DFT results

Compound; Symmetry; Functional; Width of the energy range where the principal components of Re ε differ in sign [eV]; Average interband contribution to Im(ε) in the 800–2500 nm range
Ba3Ga9Pt2; Immm; r2SCAN meta-GGA; 0.00; 32
half-doped lanthanum strontium manganite (SrLaMn2O6); I-42m; r²SCAN+U; 0.00; 2.7
Hf3AuCN; P-3m1; r2SCAN meta-GGA; 0.00; 41
YScMg2Ag4; R-3m; r2SCAN meta-GGA; 0.00; 26
AlCa3Ni3; Cmcm; r2SCAN meta-GGA; 0.00; 31
HfMg; Pmmn; r2SCAN meta-GGA; 0.00; 48
Ir5Ni2Y2; R-3m; r2SCAN meta-GGA; 0.00; 61
ordered PtIn0.5Al0.5; Pmmm; r2SCAN meta-GGA; 0.00; 27
Ta5Co; Cmmm; r2SCAN meta-GGA; 0.00; 45
La3Mg4Ni4; Immm; r2SCAN meta-GGA; 0.00; 49
Cu2SZr4; C2/m; r2SCAN meta-GGA; 0.00; 39
Ca2AgGa7; P-4m2; r2SCAN meta-GGA; 0.19; 28